Formula, Symmetry, Case, Method, Average surface energy of the two slab faces [J m-2], Mean direction-averaged surface stress (tensile positive) [N/m]
Ag₃InAl₂Se₆ (silver indium aluminum selenide), "I4̄, no. 82", "(103) slab, outermost layer 3 Ag, subsurface Se and, on the other side, outermost layer 3 Se, subsurface In₂Al", r2SCAN+rVV10, 0.49, 0.1
YRhIr intermetallic, "Imma, no. 74", "(101) slab, outermost layer Ir, subsurface Y and, on the other side, outermost layer Y, subsurface Rh₂Ir", r²SCAN, 2.16, 3.3
hexagonal barium titanium sulfide, "P6₃/mmc, no. 194", "(101̄1) slab, outermost layer 2 S, subsurface Ti and, on the other side, outermost layer BaS, subsurface Ti", r²SCAN, 0.48, 0.7
L12 Ni₃Sn, "Pm3̄m, no. 221", "(110) slab, outermost layer NiSn, subsurface 2 Ni and, on the other side, outermost layer 2 Ni, subsurface NiSn", r²SCAN, 1.96, 1.1